Computed values

formula & symmetry & system & functional & phonon thermal conductivity of the isotopically pure crystal [W/m-K] & C$_V$/V [MJ/(m³ K)] \\
\hline
NaBaBO$_3$ & #12 & 300 K & r2SCAN & 1.8 & 2.24 \\